formula, symmetry, system, method, remark, median free path (heat carriers) [nm], median speed (heat carriers) [km/s], median lifetime (heat carriers) [ps]
InAsTe3, P21/m, at 300 K, r²SCAN+rVV10, -, 21, 1.5, 13
CsDyS2, R-3m, at 600 K, r²SCAN+rVV10, -, 13, 2.0, 5.5
spinel cobalt ferrite, Fd-3m, for T = 300 K, r²SCAN+U, -, 160, 3.7, 43
ordered In0.5Al0.5O, R-3m, for T = 600 K, r²SCAN, "These force constants put the top of the spectrum at 704 cm⁻¹, where frozen waves give 798, so the fit is doubtful", 17, 4.2, 4.1
ordered inverse spinel magnesium orthostannate, P4_122, for T = 600 K, r²SCAN, -, 80, 3.9, 14
SrLaMnTaO6, Pc, at 600 K, r²SCAN+U, -, 17, 2.8, 4.9
HoGaO3, Pnma, for T = 300 K, r²SCAN, -, 50, 2.9, 16
wurtzite-derived Mg2SbN3, Cmc2_1, for T = 300 K, r²SCAN, -, 280, 3.7, 65